First-principles data

monoclinic ordered Cd0.6Zn0.4S0.2Te0.8 [#8]
functional: GGA-PBEsol
unit-cell volume: 589.2 Å³
number of atoms in the cell: 20
volume per atom: 29.46 Å³